{"formula": "MgPb₅", "sg": "P6̄2m", "xc": "SevenNet-0 (machine-learned potential)", "unit cell volume (Z = 1) [Å³]": 182.6}
{"formula": "HfMo₃S₄Te₂Se₂", "sg": "Cm", "xc": "PET-MAD-S 1.6 (machine-learned potential)", "unit-cell volume [Å³]": 532.1, "number of formula units Z": 2}
{"formula": "CaCo₇B₁₆O₃₂", "sg": "C2", "xc": "r²SCAN+U", "unit cell volume (112 atoms) [Å³]": 903.8, "volume per atom [Å³]": 8.070}
{"formula": "ZrAl₂", "sg": "P6/mmm", "xc": "PBEsol", "conventional cell volume [Å³]": 53.05, "number of atoms in the cell": 3, "volume per atom [Å³]": 17.68}